{"compound": "CaCu2Al2", "space_group": "P4/nmm", "method": "DFT (r2SCAN)", "mean Bader basin volume (Ca) [Å³]": 13.9, "mean Bader basin volume (Cu) [Å³]": 24.7, "mean Bader basin volume (Al) [Å³]": 12.8}
{"compound": "Pd2CuAu3In3", "space_group": "P-62m", "method": "DFT (r2SCAN)", "mean Bader basin volume (Pd) [Å³]": 17.7, "mean Bader basin volume (Cu) [Å³]": 11.7, "mean Bader basin volume (Au) [Å³]": 20.3, "mean Bader basin volume (In) [Å³]": 16.2}
{"compound": "Zn2Rh4FeHf", "space_group": "P4/mmm", "method": "DFT (r2SCAN)", "mean Bader basin volume (Hf) [Å³]": 11.8, "mean Bader basin volume (Fe) [Å³]": 10.5, "mean Bader basin volume (Rh) [Å³]": 17.2, "mean Bader basin volume (Zn) [Å³]": 11.1}
{"compound": "PtNi2CoSc4", "space_group": "R-3m", "method": "DFT (r2SCAN)", "mean Bader basin volume (Sc) [Å³]": 10.6, "mean Bader basin volume (Co) [Å³]": 20.7, "mean Bader basin volume (Ni) [Å³]": 19.7, "mean Bader basin volume (Pt) [Å³]": 27.3}
{"compound": "SrBaAs2", "space_group": "P-62m", "method": "r2SCAN+rVV10", "mean Bader basin volume (Ba) [Å³]": 29.9, "mean Bader basin volume (Sr) [Å³]": 21.7, "mean Bader basin volume (As) [Å³]": 40.5}
{"compound": "NaLi2RuH5", "space_group": "Immm", "method": "DFT (r2SCAN)", "mean Bader basin volume (Na) [Å³]": 8.9, "mean Bader basin volume (Li) [Å³]": 3.6, "mean Bader basin volume (Ru) [Å³]": 18.3, "mean Bader basin volume (H) [Å³]": 9.4}
{"compound": "TaTcS4", "space_group": "Pm", "method": "r2SCAN+rVV10", "mean Bader basin volume (Ta) [Å³]": 11.8, "mean Bader basin volume (Tc) [Å³]": 13.3, "mean Bader basin volume (S) [Å³]": 21.2}
{"compound": "Ti2In2MnS6", "space_group": "C2/m", "method": "DFT (r2SCAN)", "mean Bader basin volume (Mn) [Å³]": 11.0, "mean Bader basin volume (In) [Å³]": 25.0, "mean Bader basin volume (Ti) [Å³]": 9.1, "mean Bader basin volume (S) [Å³]": 25.9}
{"compound": "In4Sr7Ba3", "space_group": "C2/m", "method": "DFT (r2SCAN)", "mean Bader basin volume (Ba) [Å³]": 39.0, "mean Bader basin volume (Sr) [Å³]": 28.7, "mean Bader basin volume (In) [Å³]": 73.2}
{"compound": "Pt3Ni5", "space_group": "P4/mmm", "method": "DFT (r2SCAN)", "mean Bader basin volume (Ni) [Å³]": 10.3, "mean Bader basin volume (Pt) [Å³]": 16.1}
{"compound": "In2AuBa8", "space_group": "C2/m", "method": "DFT (r2SCAN)", "mean Bader basin volume (Ba) [Å³]": 39.0, "mean Bader basin volume (Au) [Å³]": 55.8, "mean Bader basin volume (In) [Å³]": 63.2}
{"compound": "SnFeMgO4", "space_group": "Imma", "method": "r2SCAN+U", "mean Bader basin volume (Mg) [Å³]": 5.5, "mean Bader basin volume (Fe) [Å³]": 9.4, "mean Bader basin volume (Sn) [Å³]": 9.8, "mean Bader basin volume (O) [Å³]": 14.6}